First-principles data

r²SCAN gives Cu2 In2 S1 Se3 [P1] a unit cell volume of 379.2 Å³ and a number of formula units Z of 2.

SevenNet-l3i5 (machine-learned potential) gives Co4 Lu1 Y3 [Cm] a unit cell volume of 315.6 Å³, a number of formula units Z of 2 and a volume per atom of 19.72 Å³.